First-principles data

Compound & Symmetry & Case & Functional & Result \\
\hline
KBaYSi2O7 & P21/c & Ba vacancy & DD-RSH-CAM & (−/2−) defect level above the top of the valence band 2.60 eV; (−/2−) defect level below the bottom of the conduction band 6.04 eV \\
SrTiN2 & P4/nmm & N vacancy, site 2a at 0.75 0.25 0 & DD-RSH-CAM & (3+/2+) defect level above the top of the valence band 0.66 eV; (3+/2+) defect level below the bottom of the conduction band 1.68 eV; (2+/+) defect level above the top of the valence band 1.11 eV; (2+/+) defect level below the bottom of the conduction band 1.23 eV \\